RbGdCdSe₃ in Cmcm
functional: r²SCAN+rVV10
unit cell volume: 715.2 Å³
number of atoms in the cell: 24
volume per atom: 29.80 Å³

FePt₃Ni₂ in Pmmm
functional: EAM (force field)
unit cell volume: 152.2 Å³
number of atoms in the cell: 12